Computed values

Q: What does r²SCAN give for the (101) surface of MgAl2Te4 (I-4) (remark: may be polar)?
A: The surface energy is 0.41 J/m².